First-principles data

Calculations on N substituting for O (N_O) in forsterite (dimagnesium silicate) (site 4c at 0.41 0.25 0.27, in the growth that favours it most) with r2SCAN with HSE06 band edges yield an E_f(q = +1, E_F = E_VBM) of 1.48 eV, an E_f(q = 0, E_F = E_VBM) of 2.56 eV and an E_f(q = -1, E_F = E_VBM) of 5.43 eV. With r2SCAN with HSE06 band edges, we obtain for N substituting for O (N_O) in Hf4CaSr3O12 (Pm) (site 2c at 0.71 0.29 0.69, in the growth that favours it most) (remark: further charges may be stable) an E_f(q = +3, E_F = E_VBM) of -2.82 eV, an E_f(q = 0, E_F = E_VBM) of 2.08 eV and an E_f(q = -1, E_F = E_VBM) of 4.39 eV. With r2SCAN with HSE06 band edges, we obtain for Zn substituting for Ga (Zn_Ga) in alpha-gallium orthophosphate (in the growth that favours it most) (remark: further charges may be stable) an E_f(q = 0, E_F = E_VBM) of 1.54 eV and an E_f(q = -1, E_F = E_VBM) of 3.81 eV. With r2SCAN+rVV10 with HSE06 band edges, we obtain for a S-on-Se antisite (S_Se) in Sb4Se3S3 (Pmc21) (site 2a at 0 0.38 0.53, in the growth that favours it most) (remark: further charges may be stable) an E_f(q = 0, E_F = E_VBM) of 0.01 eV and an E_f(q = -2, E_F = E_VBM) of 2.65 eV. Calculations on a native Ag interstitial (Ag_i) in Cu2AgPSe4 (I-42m) (in the growth that favours it most) with r2SCAN with HSE06 band edges (remark: further charges may be stable) yield an E_f(q = +1, E_F = E_VBM) of 0.61 eV and an E_f(q = -1, E_F = E_VBM) of 3.05 eV. With r2SCAN with HSE06 band edges, we obtain for Co on Ga's site in Na8Ga2O7 (P21/c) (site 4e at 0.19 0.72 0.15, in the growth that favours it most) an E_f(q = +2, E_F = E_VBM) of -1.83 eV, an E_f(q = +1, E_F = E_VBM) of -1.83 eV and an E_f(q = -1, E_F = E_VBM) of 3.44 eV. Calculations on Tb substituting for Ba (Tb_Ba) in MgBa2B6O12 (R-3) (in the growth that favours it most) with r2SCAN with HSE06 band edges (remark: further charges may be stable) yield an E_f(q = +1, E_F = E_VBM) of -2.49 eV, an E_f(q = -1, E_F = E_VBM) of 8.31 eV, an E_f(q = -2, E_F = E_VBM) of 15.01 eV and an E_f(q = -3, E_F = E_VBM) of 20.64 eV. With r2SCAN with HSE06 band edges, we obtain for a Ge-on-Zn antisite (Ge_Zn) in wurtzite-stannite CZGS (in the growth that favours it most) (remark: further charges may be stable) an E_f(q = +2, E_F = E_VBM) of 0.16 eV, an E_f(q = +1, E_F = E_VBM) of 0.49 eV and an E_f(q = 0, E_F = E_VBM) of 1.01 eV. Calculations on a Ga-on-Cu antisite (Ga_Cu) in Ga3CuAs2Te2 (P-4m2) (in the growth that favours it most) with r2SCAN+rVV10 with HSE06 band edges (remark: further charges may be stable) yield an E_f(q = +2, E_F = E_VBM) of 0.30 eV, an E_f(q = +1, E_F = E_VBM) of 1.20 eV and an E_f(q = 0, E_F = E_VBM) of 2.12 eV. Calculations on Ge substituting for As (Ge_As) in BaLiAs (P-6m2) (in the growth that favours it most) with r2SCAN+rVV10 with HSE06 band edges yield an E_f(q = +3, E_F = E_VBM) of 0.90 eV, an E_f(q = +2, E_F = E_VBM) of 0.73 eV, an E_f(q = +1, E_F = E_VBM) of 0.62 eV, an E_f(q = 0, E_F = E_VBM) of 0.82 eV and an E_f(q = -1, E_F = E_VBM) of 1.47 eV. Calculations on S on N's site in Hf2N2Se (P63/mmc) (in the growth that favours it most) with r2SCAN with HSE06 band edges yield an E_f(q = +1, E_F = E_VBM) of 0.76 eV and an E_f(q = 0, E_F = E_VBM) of 2.21 eV. With r2SCAN+rVV10 with HSE06 band edges, we obtain for As substituting for Se (As_Se) in Al2BiSe4 (P4/nnc) (in the growth that favours it most) (remark: further charges may be stable) an E_f(q = +1, E_F = E_VBM) of 0.69 eV, an E_f(q = 0, E_F = E_VBM) of 1.26 eV and an E_f(q = -1, E_F = E_VBM) of 2.19 eV.